First-principles data

* Cd2Hg3S3Se2 in Imm2: PET-OMat-S (machine-learned potential) shear modulus (Hill average) 15.81 GPa, Young's modulus (Hill average) 42.67 GPa, Poisson's ratio (Hill average) 0.349, longitudinal speed of sound in a polycrystal 3.271 km/s, transverse speed of sound in a polycrystal 1.574 km/s, elastic Debye temperature 173.2 K
* NaPaGeO5 in C2/c: DFT (r2SCAN) mean Bader basin volume (Na) 9.7 Å³, mean Bader basin volume (Pa) 15.7 Å³, mean Bader basin volume (Ge) 8.1 Å³, mean Bader basin volume (O) 17.5 Å³
* Ba₄Mn₃PuO₁₂ in C2/m: r²SCAN+U net moment 0.00 μB per atom
* Ba6IrO2 in C2/m: r²SCAN+rVV10 cohesive energy 4.21 eV/atom, density 4.48 g/cm³, formation energy with spin-orbit coupling -1.234 eV/atom
* (112̄0)-oriented Zr₄ZnInC₂ surface in P6̄m2, 8.3-Å-thick slab: hybrid DFT (HSE06) work function 3.02 eV
* BaCaMgAsP in Cmc2₁, temperature: 600 K: r²SCAN+rVV10 lattice thermal conductivity 1.4 W/(m K), isotopically pure lattice thermal conductivity 1.4 W/(m K), lattice thermal conductivity in 100 nm grains 1.1 W/(m K), lattice thermal diffusivity 0.93 mm²/s, isochoric heat capacity 1.50 MJ/(m³ K), heat capacity weighted anharmonic linewidth percent of frequency 3.4
* TiPd₆Zn₅ in P2/m: DFT (r2SCAN) permittivity at 633 nm (ε1) -3.8, permittivity at 633 nm (ε2) 26
* TaNiAu in Imm2: DFT (r2SCAN) quadrupole coupling size (Ni) 7.18 MHz, highest NQR line (Ni) 4.04 MHz
* RaSr₃Mn₄O₁₂ in P6̄m2: DFT (r2SCAN) Curie Weiss temperature -387 K
* PdPt₄ in C2/m: WC density of states within about 0.2 eV of the Fermi level 1.877 states/eV per atom
* KNbWO₆ in Ima2: DFT (r2SCAN) energy above hull 0.0 meV/atom, cohesive energy 6.19 eV/atom, density 4.81 g/cm³, formation energy with spin-orbit coupling -2.593 eV/atom
* W₂PdPt₃ in Pmm2: DFT (r2SCAN) nearest neighbours (Pd–Pt) 2.69 Å, nearest neighbours (Pt–Pt) 2.72 Å, nearest neighbours (W–Pt) 2.75 Å
* ScNi₃Cu₂ in P6/mmm: DFT (r2SCAN) reflectance (450 nm) 49 %, reflectance (550 nm) 58 %, reflectance (633 nm) 65 %, reflectance (650 nm) 66 %
* SrLaAgAu in Amm2: DFT (r2SCAN) permittivity at 633 nm (ε1) -5.8, permittivity at 633 nm (ε2) 8.0
* HoCoC in P4₂/mmc: PBEsol+SOC net moment 1.37 μB per atom
* Gd3Ag2Al7 in R-3m: DFT (r2SCAN) electrons per atom (filled shells, Al 3p) 2.3, band centre from the Fermi level (filled shells, Al 3p) -3.23 eV